[r2SCAN meta-GGA] La2Pd4Ge3Bi [P-4m2]: intensity reflection coefficient at 450 nm = 39 %, intensity reflection coefficient at 550 nm = 49 %, intensity reflection coefficient at 633 nm = 48 %, intensity reflection coefficient at 650 nm = 49 %
[optPBE-vdW] Rh4Zn3Al [I4/mmm]: lowest q = 0 optical phonon frequency ν_opt (minus sign if imaginary) = 121.0 cm⁻¹
[r2SCAN with HSE06 band edges] barium tetrafluoroborate (Ba(BF4)2) [C2/m], B vacancy (V_B), at the defect's most favorable μ limit: formation energy in the +1 charge state with the Fermi level at the valence band maximum = 1.58 eV, formation energy in the 0 charge state with the Fermi level at the valence band maximum = 4.13 eV, formation energy in the -1 charge state with the Fermi level at the valence band maximum = 7.37 eV, formation energy in the -2 charge state with the Fermi level at the valence band maximum = 11.64 eV, formation energy in the -3 charge state with the Fermi level at the valence band maximum = 17.50 eV
[r2SCAN meta-GGA] indium (In) [R-3m] (remark: metallic, and in good metals electrons carry most of the heat): B/G ratio = 3.16, P-wave velocity VP = 2.85 km s⁻¹, transverse sound velocity = 1.35 km s⁻¹, Debye-averaged speed of sound = 1.51 km s⁻¹, Debye temperature TD = 150 K, minimum lattice thermal conductivity = 0.34 W m-1 K-1 [expt.: In (I4/mmm): transverse speed of sound = 0.91 km/s, Debye temperature = 109 K (0 K, calorimetric); In (tetragonal, I4/mmm): longitudinal speed of sound = 2460 m/s (293 K)]
[r2SCAN meta-GGA] K3Hg4 [Immm]: average Bader charge of K = 0.73 e, average Bader charge of Hg = -0.55 e
[r2SCAN+rVV10] trigonal selenium (10-10), Se-terminated, with Se and Se beneath: isotropic part of the surface stress tensor (positive for tension) = 0.3 N/m
[r2SCAN meta-GGA] AuCr2Se4 [Fd-3m]: bulk modulus K = 80 GPa
[HSE06 hybrid DFT] MnVO4 [Cmcm], temperature: 300: HSE06-BTE ratio of four-phonon to total scattering for heat-conducting modes at room temperature = 6.1 %, κ-weighted median phonon MFP (HSE06, BTE, 300 K) = 24.7 nm
[PBEsol+DMFT] MgMn2Rh3 [P4/mmm]: largest paramagnetic-state d-shell local moment at long times = 3.805 Bohr magnetons, largest instantaneous d-shell magnetic moment = 3.936 Bohr magnetons
[HSE06 hybrid DFT] P2Te2O9 [Cc]: ΔEf = -1.66 eV atom⁻¹ [expt.: formation enthalpy = -2264.4 kJ/mol (298 K)]
[the Bethe-Salpeter equation (on r2SCAN's bands)] Rb2PdGe2S6 [Immm]: Eb^BSE (lowest singlet exciton) = 1.125 eV, energy of the first non-dark singlet exciton relative to the lowest singlet = 764 meV, exciton singlet–triplet splitting = 415.1 meV
[r2SCAN meta-GGA] BaGa3Al [I4mm], (100) surface, 6.8 Å film: work function φ = 3.63 eV
[r2SCAN meta-GGA] CaY2Au3In3 [Amm2] (remark: metallic, and in good metals electrons carry most of the heat): B/G ratio = 2.08, P-wave velocity VP = 3.82 km s⁻¹, transverse sound velocity = 2.07 km s⁻¹, Debye-averaged speed of sound = 2.31 km s⁻¹, Debye temperature TD = 242 K, minimum lattice thermal conductivity = 0.55 W m-1 K-1
[r2SCAN+rVV10] manganese silicon telluride (Mn3Si2Te6) [P-31c], T = 300 K: Λ_median of heat-carrying phonons = 24 nm, median speed of heat-carrying phonons = 1.8 km s⁻¹, τ_median of heat-conducting phonons = 11 ps
[MS1] Fe3Cu2Co2 [C2/m], in the Ru3Cu2Co2 lattice: density of states N(E) averaged over approximately EF ± 0.2 eV = 0.682 states/eV per atom, spin polarisation of the electronic states near the Fermi level = -58.00 %, largest on-site spin moment = 2.827 Bohr magnetons
[r2SCAN meta-GGA] Ce2Pt2In [P4/mbm], (201) surface, ending in Pt over Ce: isotropic part of the surface stress tensor (positive for tension) = 0.9 N/m
[r2SCAN shifted to the HSE06 gap] Y3ScC2Se2 [P3m1]: calculated excess of the optical onset over the energy gap = 0.65 eV, energy at which direct absorption first reaches 10 per micrometre = 1.32 eV, direct absorption coefficient at 589 nm = 19 per μm, η_max of an ideal 0.5 μm thick solar cell (direct transitions only) = 6.9 %
[r2SCAN meta-GGA] AuSc3O6 [P-1], (1-10) surface, ending in half a plane of O over O, from the bulk band edges: conduction band minimum below the vacuum level = 4.94 eV
[r2SCAN meta-GGA] cobalt distannide (CoSn2) [I4/mcm]: density ρ = 9.04 g/cc, formation energy ΔEcp relative to the most competing phases = 112 meV/atom, E_coh = 3.64 eV atom⁻¹, DOS(EF) = 0.29 per eV per atom
[r2SCAN meta-GGA] CoIrP [F-43m]: mean Co Bader volume = 10.1 Å3, mean Ir Bader volume = 17.1 Å3, mean P Bader volume = 11.0 Å3
[DFT (PBEsol)] α-cristobalite silicon dioxide [P4_12_12], +1% equibiaxial strain in (100): lowest q = 0 optical phonon frequency ν_opt (minus sign if imaginary) = 34.72 cm⁻¹
[r2SCAN with spin–orbit coupling] BaAl2Sb2O7 [R32], mobile electrons: thermoelectric power at 900 K and a carrier density of 1e+18 cm⁻³ = -703 μV K⁻¹, thermoelectric power at 900 K and a carrier density of 1e+19 cm⁻³ = -504 μV K⁻¹, thermoelectric power at 900 K and a carrier density of 1e+20 cm⁻³ = -306 μV K⁻¹, thermoelectric power at 900 K and a carrier density of 1e+21 cm⁻³ = -112 μV K⁻¹
[r2SCAN meta-GGA] wurtzite indium(III) antimonide [P6_3mc], shear strain of +3.6% between the [1-100] and [0001] directions: lowest q = 0 optical phonon frequency ν_opt (minus sign if imaginary) = 31.26 cm⁻¹
[r2SCAN+rVV10] Mg3Ga2Se6 [R3]: electron eff. mass (ab plane) = 0.26 m0, me* along c = 0.29 m0